Calculated properties

AsCl5Rb2 in I4mm, in the Rb2AsBr5 lattice
functional: HISS
computed smallest direct gap: 4.823 eV